Within r2SCAN, BaMgZnSn2 [I-4m2] is found to have a D_calc of 5.57 g/cm^3.